When Pr$_3$Os in #62 is calculated with DFT (r2SCAN), the color coordinate L* is 80, the CIE 1976 a* coordinate is 0.00, the colour coordinate b* is -2 and the metric chroma C*$_{ab}$ is 2.
When SrMgSn$_2$ in #123 is calculated with DFT (r2SCAN), the heat of formation is -0.38 eV/atom.
We ran DFT (PBEsol) on Ir$_4$NbV$_3$ in #139 and found that its bulk modulus K is 294 GPa.
We ran DFT (r2SCAN) on Pa2O5H2 in Cmmm and found that its calculated minimum direct band gap is 2.98 eV and its calculated E$_g$ (with SOC) is 2.47 eV.
When Pd$_3$RuSi$_8$ in #221 is calculated with DFT (PBEsol) (remark: without LO-TO splitting), the highest-frequency Γ mode without LO–TO splitting is 383 cm-1.
When MgTiMoO6 in P42nm is calculated with DFT (r2SCAN), the volume per atom is 10.7 Å³ per atom.
We ran DFT (PBEsol) on the (21$\bar{3}$0) surface plane of Zr$_5$CuBi$_3$ in #193 and found that its surface energy γ is 1.34 J m-2.
We ran SevenNet-l3i5 (machine-learned potential) on Mg$_5$HgSe$_3$Te$_3$ in #156 and found that its c$_{44}$ is 12.29 GPa, its ν$_{VRH}$ is 0.334, its longitudinal acoustic velocity (polycrystalline average) is 3.620 km/s, its shear sound speed (polycrystalline) is 1.810 km/s and its Debye temperature from elastic wave velocities is 191.9 K.
When the (010) surface plane of Ag$_2$SnTe$_3$ in #44 (outermost layer AgTe, subsurface SnTe) is calculated with r2SCAN+rVV10, the displacement of surface silver atoms away from the middle of the slab is -0.63 Å and the displacement of surface tellurium atoms away from the middle of the slab is 0.12 Å.
We ran M06-SX on LiP$_2$VS$_6$ in #13 (remark: not the ground state) and found that its maximum site-projected spin moment is 1.973 Bohr magnetons.
We ran r2SCAN with HSE06 band edges on antisite Si on the As sublattice in chalcopyrite BeSiAs$_2$ (under the most favorable growth conditions for the defect) and found that its energy of formation for net charge 0 with the electron chemical potential at the VBM is 1.48 eV and its energy of formation for net charge -1 with the electron chemical potential at the VBM is 1.72 eV.
We ran DFT (r2SCAN) on Ga2ZnPdSr2 in Ibam and found that its product of resistivity and electron mean free path along the least favourable axis is 39.3 ×10⁻¹⁶ Ω m².
We ran MACE-MPA-0 (machine-learned potential) on Zr$_3$PtNiMnAl$_3$ in #174 and found that its volume per atom is 16.7 Å³ per atom.
When orthorhombic Ba(H$_2$PO$_4$)$_2$ is calculated with DFT (r2SCAN), the heat of formation is -2.09 eV/atom. Measurements on Ba(H2PO4)2 (phase not stated) find a formation enthalpy of -735.9 kcal/mol.
When Sc2NiAl in Pmm2 is calculated with DFT (r2SCAN), the color coordinate L* is 74, the CIE 1976 a* coordinate is -1, the colour coordinate b* is -4 and the metric chroma C*$_{ab}$ is 4.
When Pd$_5$NiGe$_4$ in #6 (uniaxial [100] strain of -0.75%) is calculated with hybrid DFT (HSE06), the volume per atom is 15.3 Å³ per atom.
We ran r2SCAN + SOC on electrons in Li$_2$CeP$_2$ in #164 (remark: The undoped crystal's own electrons and holes change the coefficient by 10 μV/K or more up to 10¹⁹ per cm³ at 600 K and up to 10²¹ at 900 K, and the second set's often at heavier doping and lower temperature too. Those values, of which some even have their sign reversed, hang on the gap, and on giving electrons and holes the same relaxation time. r2SCAN usually makes a gap too narrow. HSE06 gives these bands a gap of 1.36 eV; The electrons are so heavy that they may hop rather than move in bands, which the calculation assumes) and found that its 300 K Seebeck coefficient when doped to 1e+18 carriers per cubic centimeter is -890 μV/K, its 300 K Seebeck coefficient when doped to 1e+19 carriers per cubic centimeter is -692 μV/K, its 300 K Seebeck coefficient when doped to 1e+20 carriers per cubic centimeter is -493 μV/K and its 300 K Seebeck coefficient when doped to 1e+21 carriers per cubic centimeter is -297 μV/K.
We ran r2SCAN+rVV10 on the (001) surface plane of Ba$_2$RuN$_4$ in #62 and found that its surface ionization potential is 3.52 eV.
When MgTi3N4 in R-3m (spin-orbit: if heavy) is calculated with r2SCAN with the coupling to phonons, the linear specific heat coefficient γ$_{el}$ (r2SCAN, incl. any SOC correction) is 8.20 mJ/(mol K²).
When TaRu$_2$Al$_3$ in #99 is calculated with DFT (PBEsol), the lowest zone-centre optic mode frequency (negative when imaginary) is 116.1 cm-1, the phonon contribution to the basal-plane electrical resistivity at 300 K is 37.26 micro-ohm cm, the phonon-limited electrical resistivity ρ$_c$ at 300 K is 93.53 micro-ohm cm, the λ$_e$-ph is 0.375 and the electron mean free path (EMFP) at 300 K is 5.278 nm.
We ran r2SCAN+rVV10 on Sc$_2$Te$_3$ (001) (Fddd) covered by SrSnO$_3$ (001) (Pnma) and found that its work of separation per unit area is 1.41 J m-2, its shortest interatomic distance across the interface is 1.99 Å and its interfacial dipole is -0.90 eV.
We ran DFT (r2SCAN) on Li$_4$PbGeO$_6$ in #5 and found that its average Li Bader charge is 0.90 e, its average Pb Bader charge is 2.09 e, its average Ge Bader charge is 2.46 e and its average O Bader charge is -1.36 e.
When MnNiRuGa in #216 is calculated with DFT (r2SCAN), the logarithmic derivative of the magnetic moment with respect to volume is 0.53 and the bulk modulus under hydrostatic loading is 192 GPa.
We ran SevenNet-l3i5 (machine-learned potential) on Ga2In3N5 in C2/m and found that its volume per atom is 11.8 Å³ per atom.
We ran DFT (r2SCAN) on BaY2O4 in Cmcm and found that its conduction-band effective mass along a is 0.40 m₀, its electron effective mass along b is 0.67 m₀ and its effective electron mass in the c direction is 1.1 m₀.
We ran hybrid DFT (HSE06) on Al2TiO5 in Pnnm and found that its calculated minimum direct band gap is 5.67 eV, its calculated density is 3.24 g/cm³ and its signed distance to the hull of all other phases (positive above) is 89 meV/atom. As measured, Al2TiO5 (Cmcm) has a density of 3.68 g/cm³.
When Bi$_2$MgTe$_4$ in #166 is calculated with r2SCAN + SOC (remark: The undoped crystal's own electrons and holes change the coefficient by 10 μV/K or more up to 10¹⁹ per cm³ at 600 K and up to 10²⁰ at 900 K, and the second set's often at heavier doping and lower temperature too. Those values, of which some even have their sign reversed, hang on the gap, and on giving electrons and holes the same relaxation time. r2SCAN usually makes a gap too narrow. HSE06 gives these bands a gap of 0.32 eV), the undoped electrical conductivity over relaxation time at 300 K is 0.0096 ×10¹⁸ per Ω m s, the undoped electrical conductivity over relaxation time at 600 K is 0.25 ×10¹⁸ per Ω m s and the undoped electrical conductivity over relaxation time at 900 K is 0.95 ×10¹⁸ per Ω m s.
We ran DFT (r2SCAN) on Ca$_2$InAlS$_5$ in #36 and found that its modulus of elasticity in shear is 24.0 GPa, its Young's modulus is 61.9 GPa, its Poisson's ratio σ is 0.29, its calculated density is 3.26 g/cm³, its bulk modulus under hydrostatic loading is 46.8 GPa and its universal anisotropy factor A$_U$ is 2.4.
When Si on Al's site next to Zr on Al's site in alpha-Al2O3 in R-3c is calculated with PBE0 (remark: some electrons of Si_Al–Zr_Al(-3) may be the host's own), the transition level ε(-2/-3) measured from the VBM is 8.06 eV.
When a CaSi/InGaAs$_2$ (110) Schottky junction is calculated with r2SCAN with HSE06 band edges (remark: this method failed a lab check: a barrier's change between two contacts on one III–V crystal; this method failed a lab check: a barrier's change between two nitrides or other such compounds on Si or Ge), the Schottky barrier Φ$_n$ is -0.39 eV and the Schottky barrier Φ$_p$ is 0.91 eV.
We ran DFT (r2SCAN) on Sr2AgN in Cmcm and found that its elastic stiffness C11 is 80.5 GPa, its elastic stiffness C12 is 23.2 GPa, its elastic stiffness C13 is 25.2 GPa, its elastic stiffness C22 is 71.5 GPa, its elastic stiffness C23 is 28.6 GPa and its elastic stiffness C33 is 90.0 GPa.
We ran DFT (r2SCAN) on Li$_2$GeAs$_2$ in #14 and found that its m*$_{DOS}$ (electrons) is 2.9 m₀, its N$_c$ at 300 K is 1.3e+20 per cm³, its energy difference between the first and second conduction bands is 0.00 eV, its m$_h$ is 0.66 m₀, its hole density-of-states effective mass is 0.73 m₀ and its hole effective density of states (Nv) at 300 K is 1.6e+19 per cm³.